Calculated properties

- PuCoO<sub>4</sub> [Cmmm]: r2SCAN+U energy above the convex hull 72 meV atom⁻¹, N(E<sub>F</sub>) 0.20 per eV per atom, unrenormalized Sommerfeld coefficient γ<sub>0</sub> 2.82 mJ/(mol K²), crystallographic density D<sub>x</sub> 8.37 g cm⁻³, formation energy with SOC -2.352 eV/atom